Computed values

* Hf3Sn [P63/mmc]: r²SCAN mean atomic volume 21.5 A^3/atom
* Ba4As2S [Fd-3m, cubic]: PET-OMat-S+D3(BJ) (machine-learned potential) mean atomic volume 43.4 A^3/atom
* Ti8AlSb2 [C2/m]: PET-MAD-S 1.6 (machine-learned potential) mean atomic volume 18.0 A^3/atom
* zincblende gallium arsenide [F-43m, cubic], As_Ga-As_Ga: HSE06 binding energy Eb (positive if bound) for EF at the VBM -0.88 eV, binding energy Eb (positive if bound) for EF at midgap 0.06 eV
* a-As5S85Se10: r2SCAN+rVV10 (remark: a learned potential made the glass; this method failed its lab check; its conductivities tend to be low) AF thermal conductivity at 600 K 0.144 W m-1 K-1
* CH/MoSTe van der Waals heterostructure: r2SCAN+rVV10 with HSE06 band edges CBO (CH relative to MoSTe) 2.17 eV
* a-Si–C (60 at.% Si and 40 at.% C, mass density 2.266 g cm⁻³): r2SCAN+rVV10 (remark: a learned potential made the glass; this method failed its lab check; its conductivities tend to be low) harmonic Allen-Feldman heat conductivity at 300 K 0.816 W m-1 K-1, thermal diffusivity D at T = 300 K 0.470 mm²/s
* AgCu3Mn4O12 [Im-3]: r2SCAN+U μ_Ag -0.22 Bohr magnetons, μ_Cu -0.67 Bohr magnetons, μ_Mn 2.60 Bohr magnetons, μ_O -0.13 Bohr magnetons
* Pd2Ni [I4/mmm, tetragonal], V_Ni⁰ center, calculated in a cell of 27 atoms: r²SCAN N(E) within ~0.4 eV of EF 0.995 states/eV per atom, spin polarization P close to the Fermi level -61.70 %, largest local magnetic moment (spin contribution) 1.127 Bohr magnetons
* Rb3Be2F8 [R-3m]: r²SCAN product of resistivity and electron mean free path along the least favourable axis 120 ×10⁻¹⁶ Ω m², current spin polarisation P -100 %
* CdAl4S7 [Pmn21]: r2SCAN+rVV10 cadmium electric field gradient (Vzz) 25.0 ×10²¹ V/m², cadmium electric field gradient (EFG) asymmetry parameter 0.07
* K3In3RhO8 [R-3m]: r²SCAN convex hull distance ΔE_hull 18 meV atom⁻¹, E_coh 4.16 eV per atom, density 5.14 g cm⁻³